[r²SCAN+rVV10] CdTe: unit cell volume (8 atoms) = 277.8 Å³
[r2SCAN] Ta2Rh5Ge (P4/mmm): unit cell volume (Z = 1) = 117.0 Å³
[MACE-MPA-0 (machine-learned potential)] ScAgS2 (P3m1, No. 156): cell volume (4 atoms) = 85.06 Å³, volume per atom = 21.27 Å³
[GFN1-xTB (tight binding)] GaB5P6 (P3m1, No. 156): unit cell volume = 163.0 Å³, number of formula units Z = 1
[AM05] HfScRh2Cu2Si4 (C222, No. 21): unit-cell volume (Z = 2) = 290.0 Å³
[PBEsol] NbRh3 (Pm-3m): unit-cell volume (4 atoms) = 56.86 Å³
[rev-vdW-DF2] C3O3N3Br3 (Fmm2, No. 42): unit-cell volume = 840.5 Å³, number of atoms in the cell = 48, volume per atom = 17.51 Å³
[r2SCAN] CuZnHgBTe4 (I-4, No. 82): unit cell volume = 420.1 Å³, number of formula units Z = 2, volume per atom = 26.25 Å³
[r2SCAN] Ac4N2S3 (C2/m, No. 12): unit cell volume (Z = 2) = 508.3 Å³
[PBE] Li3As (Pm-3m, No. 221): unit-cell volume (Z = 1) = 63.00 Å³
[r2SCAN] CoZn2 (P-3m1, No. 164): unit cell volume = 38.26 Å³, number of formula units Z = 1
[r²SCAN+rVV10] Tl2BiIBr4 (Pnma): volume of the unit cell = 1052 Å³, number of formula units Z = 4
[rSCAN] PtAg3 (Pm-3m, No. 221): unit-cell volume = 66.49 Å³, number of atoms in the cell = 4
[PBEsol] Na3VO4 (I-42m, No. 121): unit cell volume = 237.6 Å³, number of formula units Z = 2
[r2SCAN] Pt4Si (Ccce, No. 68): cell volume (20 atoms) = 315.2 Å³, volume per atom = 15.76 Å³
[revPBE+D3] pyrite-type SiAs2 (Pa-3): unit cell volume (Z = 4) = 211.6 Å³